With r²SCAN, we obtain for amorphous Mo64Nb36 (remark: a learned potential made the glass) a Kubo-Greenwood resistivity at 300 K of 104 μΩ cm.
Calculations on La50Ni44P6 glass with r²SCAN (remark: a learned potential made the glass) yield a Kubo-Greenwood resistivity at 300 K of 214 μΩ cm.